crystal; space group; method; result
AuMnSi2; No. 11; DFT (r2SCAN); unit cell volume (8 atoms) 121.4 Å³
cubic zirconium(IV) oxide; -; DFT (PBE); "unit cell volume 133.6 Å³; number of formula units Z 4; volume per atom 11.13 Å³"
AgAl2Cu; No. 225; PET-OMAD-S (machine-learned potential); unit cell volume (16 atoms) 232.9 Å³
Hf2N4TiZr; No. 10; DFT (r2SCAN); unit cell volume (8 atoms) 90.15 Å³
strontium orthovanadate; No. 166; DFT (r2SCAN); "unit cell volume (hexagonal axes) 548.2 Å³; number of atoms in the cell 39"
HfN6Ti5; No. 164; vdW-DF3-opt1; unit cell volume (Z = 1) 116.9 Å³
C9H13ClO4; No. 4; r²SCAN+rVV10; "unit cell volume 489.2 Å³; number of formula units Z 2"
BiIn2LuTe4; No. 10; N12; unit cell volume (Z = 1) 263.7 Å³